First-principles data

Compound & Space group & Functional & Remark & Result \\
\hline
LaY2Ni2CuSi5S & Pmmn & r2SCAN & - & volume of the conventional unit cell 411.4 Å³; number of atoms in the cell 24 \\
ZrNbC2 & P4/mmm & revTPSS & - & unit cell volume 47.89 Å³; number of atoms in the cell 4 \\
B2 ScAg & - & PBE & - & conventional cell volume 40.75 Å³; number of formula units Z 1 \\
MnCoSi & F-43m & MACE-MPA-0 (machine-learned potential) & - & conventional cell volume 162.0 Å³; number of atoms in the cell 12 \\
Sc2TaNbO8 & P2 & PBEsol & - & cell volume V 139.8 Å³; number of formula units Z 1 \\
ordered HfSe0.5Te1.5 & P-3m1 & rev-vdW-DF2 & - & unit cell volume (12 atoms) 350.8 Å³ \\
rock-salt ZnTe & - & WC & - & unit cell volume (Z = 4) 185.9 Å³; volume per atom 23.24 Å³ \\
HfPd8 & I4/mmm & r2SCAN & - & cell volume V (Z = 2) 275.9 Å³ \\
Ti2Pt12ZnGa & I4/mmm & PBEsol & - & cell volume 471.0 Å³; number of formula units Z 2 \\
ordered In1.5Ga0.5S1.5Se1.5 & R3 & HSE12s & - & conventional cell volume (hexagonal axes, 30 atoms) 675.1 Å³ \\
SrCu2F6 & C2/c & r2SCAN & - & cell volume 1899 Å³; number of formula units Z 16; volume per atom 13.19 Å³ \\
AlN & P63/mmc & revTPSS & - & volume of the conventional unit cell (4 atoms) 34.06 Å³; volume per atom 8.516 Å³ \\
reidite (ZrSiO4) & I41/a & PET-OMat-S (machine-learned potential) & - & cell volume V 241.7 Å³; number of atoms in the cell 24; volume per atom 10.07 Å³ \\
HfNiCuSi2 & I-4m2 & SevenNet-0 (machine-learned potential) & - & volume of the conventional unit cell 139.5 Å³; number of atoms in the cell 10 \\
TaRh2Au & P4/mmm & r2SCAN & - & unit cell volume (Z = 1) 61.04 Å³ \\
HfTiV4H8 & I-4 & r2SCAN & - & cell volume V 218.0 Å³; number of formula units Z 2; volume per atom 7.787 Å³ \\
CaRhAs & I41md & r2SCAN & - & cell volume 250.3 Å³; number of atoms in the cell 12 \\
GdYH2O2 & P-4m2 & r2SCAN & - & unit-cell volume (6 atoms) 75.36 Å³ \\
Ca4PtGe3 & Pmm2 & r2SCAN & - & cell volume V 197.1 Å³; number of atoms in the cell 8 \\
K2Cu2HfTe4 & C2/m & r2SCAN+rVV10 & - & cell volume 498.8 Å³; number of formula units Z 2 \\
CdGeAsP & I212121 & r2SCAN & - & unit cell volume 381.0 Å³; number of atoms in the cell 16 \\
Ag2HgSnS2Te2 & C2 & r2SCAN & - & unit cell volume 461.7 Å³; number of formula units Z 2; volume per atom 28.86 Å³ \\
Ba6Ge25 & P4132 & HSEsol & - & volume of the conventional unit cell 3028 Å³; number of atoms in the cell 124 \\
Sr2Au3Ag & Fmmm & PBEsol & - & unit cell volume (Z = 8) 1183 Å³; volume per atom 24.65 Å³ \\
CaLaTi2O6 & R32 & HSE06 & - & unit cell volume (hexagonal axes, Z = 3) 349.4 Å³ \\
Ru4GeV & P-6 & PET-OMat-S (machine-learned potential) & - & unit cell volume 261.8 Å³; number of atoms in the cell 18 \\
AgCdSbO4 & I-4 & r2SCAN & doubtful: two programs disagree under PBEsol & unit cell volume (14 atoms) 249.2 Å³ \\
Sc4P3S & Pm-3m & r2SCAN & - & cell volume V (8 atoms) 147.8 Å³ \\
TiO2 & P42/nmc & SevenNet-0 (machine-learned potential) & - & volume of the unit cell 60.81 Å³; number of atoms in the cell 6 \\
NbO2 & Pa-3 & MACE-MPA-0 (machine-learned potential) & - & volume of the conventional unit cell (12 atoms) 134.8 Å³ \\
VMnNiPt & Pmmm & r2SCAN & - & unit cell volume 52.56 Å³; number of atoms in the cell 4; volume per atom 13.14 Å³ \\
Fe2H3P3O9 & P63/m & MACE-MPA-0 (machine-learned potential) & not the ground state & cell volume (Z = 2) 451.5 Å³; volume per atom 13.28 Å³ \\